Simulation summary

DFT (r2SCAN) gives the Hf-Nb-In compound HfNb2In [P4/mmm, No. 123] a colour CIELAB (L*) of 80, a colour CIELAB (a*) of 0.00, a colour CIELAB (b*) of -1 and a colour CIELAB (C*) of 1.
DFT (r2SCAN) predicts that lanthanum titanium phosphide (La3TiP5) [P63/mcm, No. 193] has a colour CIELAB (L*) of 73, a colour CIELAB (a*) of 3, a colour CIELAB (b*) of 0.00 and a colour CIELAB (C*) of 3.
DFT (r2SCAN) predicts that Y4Pt5Zn [C2/m] has a colour CIELAB (L*) of 74, a colour CIELAB (a*) of 1, a colour CIELAB (b*) of -3 and a colour CIELAB (C*) of 3.
DFT (r2SCAN) predicts that iridium palladium antimonide (IrPd2Sb6) [P-31m, No. 162] has a colour CIELAB (L*) of 83, a colour CIELAB (a*) of 0.00, a colour CIELAB (b*) of 0.00 and a colour CIELAB (C*) of 0.00.
DFT (r2SCAN) predicts that the Ba-Ca-Sn compound Ba2CaSn2 [C2/m, No. 12] has a colour CIELAB (L*) of 75, a colour CIELAB (a*) of -1, a colour CIELAB (b*) of 1 and a colour CIELAB (C*) of 1.
DFT (r2SCAN) gives the Mg-Co-Zn compound MgCoZn2 [I4/mmm, No. 139] a colour CIELAB (L*) of 80, a colour CIELAB (a*) of 0.00, a colour CIELAB (b*) of -3 and a colour CIELAB (C*) of 3.
DFT (r2SCAN) gives the Li-Au-Al compound LiAuAl [P63/mmc, No. 194] a colour CIELAB (L*) of 90, a colour CIELAB (a*) of -3, a colour CIELAB (b*) of 10 and a colour CIELAB (C*) of 10.
DFT (r2SCAN) gives lanthanum hafnium platinum silicide (La2HfPt4Si3) [P-4m2, No. 115] a colour CIELAB (L*) of 71, a colour CIELAB (a*) of 6, a colour CIELAB (b*) of -1 and a colour CIELAB (C*) of 6.
DFT (r2SCAN) gives Ni4PtCu15 [P4/mmm] a colour CIELAB (L*) of 83, a colour CIELAB (a*) of -2, a colour CIELAB (b*) of 2 and a colour CIELAB (C*) of 3.
DFT (r2SCAN) predicts that the La-Ir-Al compound La2Ir7Al12 [P-6, No. 174] has a colour CIELAB (L*) of 75, a colour CIELAB (a*) of 1, a colour CIELAB (b*) of 3 and a colour CIELAB (C*) of 3.
DFT (r2SCAN) gives the Ca-Mg-Sn compound CaMgSn6 [P4/mmm, No. 123] a colour CIELAB (L*) of 94, a colour CIELAB (a*) of -1, a colour CIELAB (b*) of 4 and a colour CIELAB (C*) of 4.
DFT (r2SCAN) gives the Ti-Ga-Al compound Ti3Ga2Al [C2/c, No. 15] a colour CIELAB (L*) of 78, a colour CIELAB (a*) of 0.00, a colour CIELAB (b*) of 1 and a colour CIELAB (C*) of 1.
DFT (r2SCAN) gives lanthanum cobalt silicide (LaCo2Si4) [Pnma, No. 62] a colour CIELAB (L*) of 77, a colour CIELAB (a*) of 0.00, a colour CIELAB (b*) of 2 and a colour CIELAB (C*) of 2.
r²SCAN+rVV10 gives the Hf-Sn-Bi compound HfSnBi [P4/nmm, No. 129] a colour CIELAB (L*) of 76, a colour CIELAB (a*) of -1, a colour CIELAB (b*) of -1 and a colour CIELAB (C*) of 2.
DFT (r2SCAN) gives SrCuAuSi2 [I-4m2] a colour CIELAB (L*) of 69, a colour CIELAB (a*) of 3, a colour CIELAB (b*) of -1 and a colour CIELAB (C*) of 3.
DFT (r2SCAN) predicts that Ca2Pd6BAs [Pmmn] has a colour CIELAB (L*) of 74, a colour CIELAB (a*) of 3, a colour CIELAB (b*) of 3 and a colour CIELAB (C*) of 4.
DFT (r2SCAN) gives BaRh2AsP [Cmcm] a colour CIELAB (L*) of 67, a colour CIELAB (a*) of 3, a colour CIELAB (b*) of 2 and a colour CIELAB (C*) of 3.
DFT (r2SCAN) predicts that Sc2FeIr5B2 [P4/mbm] has a colour CIELAB (L*) of 78, a colour CIELAB (a*) of -1, a colour CIELAB (b*) of 2 and a colour CIELAB (C*) of 2.
r²SCAN+rVV10 gives the Ga-Sn-Bi compound GaSnBi2 [P4/mmm, No. 123] a colour CIELAB (L*) of 91, a colour CIELAB (a*) of 0.00, a colour CIELAB (b*) of 0.00 and a colour CIELAB (C*) of 0.00.
DFT (r2SCAN) gives YbGa2Ge3 [Cmc21] a colour CIELAB (L*) of 75, a colour CIELAB (a*) of 0.00, a colour CIELAB (b*) of -5 and a colour CIELAB (C*) of 5.
DFT (r2SCAN) gives the Zn-Ga compound Zn5Ga2 [I4/mmm, No. 139] a colour CIELAB (L*) of 95, a colour CIELAB (a*) of 0.00, a colour CIELAB (b*) of 0.00 and a colour CIELAB (C*) of 0.00.
DFT (r2SCAN) gives calcium platinum nitride (Ca3PtN) [Pnma, No. 62] a colour CIELAB (L*) of 57, a colour CIELAB (a*) of 8, a colour CIELAB (b*) of -19 and a colour CIELAB (C*) of 20.
DFT (r2SCAN) gives manganese cobalt germanide (Mn3Co4Ge) [I4/mmm, No. 139] a colour CIELAB (L*) of 76.
DFT (r2SCAN) predicts that the Ca-Cr-In compound CaCrIn5 [P4/mmm, No. 123] has a colour CIELAB (L*) of 86, a colour CIELAB (a*) of 1, a colour CIELAB (b*) of 0.00 and a colour CIELAB (C*) of 1.